First-principles data

ZrN (zirconium(III) nitride) (space group P6₃/mmc, #194); PBEsol; cell volume V 47.50 Å³; number of formula units Z 2; volume per atom 11.88 Å³
CuAsS (space group Pmn21); r2SCAN+rVV10; cell volume 102.2 Å³; number of formula units Z 2; volume per atom 17.03 Å³
Al₈Pt₇Ru (space group Pm-3m, #221); PET-OMat-S (machine-learned potential); volume of the unit cell 232.7 Å³; number of atoms in the cell 16; volume per atom 14.54 Å³
ZnRu₂W (space group P4/mmm, #123); optB86b-vdW; unit cell volume 56.53 Å³; number of formula units Z 1
Al₂Fe₂Y (space group I4/mmm, #139); vdW-DF-cx; unit cell volume (Z = 2) 159.5 Å³
alpha-strontium metatantalate; r2SCANh; unit cell volume (36 atoms) 472.0 Å³
HoPtSi (space group Pnma); r2SCAN; volume of the conventional unit cell 219.7 Å³; number of formula units Z 4
HoO(OH) (holmium oxide hydroxide) (space group Pmn2₁, #31); r2SCAN+rVV10; unit cell volume 89.84 Å³; number of atoms in the cell 8
RhTa₂Ti₂ (space group I4/mmm, #139); r2SCAN; unit-cell volume 163.7 Å³; number of formula units Z 2; volume per atom 16.37 Å³
Zr₃HfY₄Sb₄ (space group C2/m, #12); GAM; unit cell volume 607.9 Å³; number of formula units Z 2
Nb₅TiC₃N₃ (space group Cm, #8); PBE; cell volume V 261.8 Å³; number of formula units Z 2
SbI₂Cl (space group P2₁, #4); r2SCAN+rVV10; cell volume V 308.2 Å³; number of formula units Z 2
InPt₄Cd₃ (space group I4/mmm, #139); PET-OMAD-S (machine-learned potential); cell volume (Z = 2) 268.7 Å³
HgGeTeO₆ (space group P312, #149); r2SCAN; cell volume (Z = 1) 111.5 Å³
PbSi₄CGe₄ (space group Imm2, #44); r2SCAN; volume of the conventional unit cell (20 atoms) 411.8 Å³
Ti₃Zr₅O₄ (space group Cm, #8); SevenNet-l3i5 (machine-learned potential); cell volume 345.6 Å³; number of formula units Z 2
CuMo5 (space group Cmmm); PBEsol; conventional cell volume 178.6 Å³; number of atoms in the cell 12
RuPt₅ (space group Cmmm, #65); PBEsol; unit-cell volume 176.7 Å³; number of formula units Z 2; volume per atom 14.73 Å³
Pd₉Fe₇ (space group I4/mmm, #139); SevenNet-0 (machine-learned potential) (remark: not the ground state; doubtful: it relaxed to a cell whose proportions differ from the given one's by over 8%); unit cell volume (32 atoms) 450.2 Å³; volume per atom 14.07 Å³
AlIn₅As₆ (space group Pmm2, #25); PBEsol; unit cell volume (12 atoms) 327.5 Å³
GeO2 (space group P-3m1); r2SCAN+rVV10; unit-cell volume 32.31 Å³; number of formula units Z 1
SnSSe (space group P2₁/m, #11); r2SCAN+D3(BJ); volume of the conventional unit cell (Z = 2) 148.2 Å³
Al₃₅AuN₃₆ (space group P3m1, #156); r2SCAN; unit cell volume (Z = 1) 758.9 Å³; volume per atom 10.54 Å³
AlCo₂Ti (space group P4/mmm, #123); PBE; unit cell volume (Z = 1) 49.54 Å³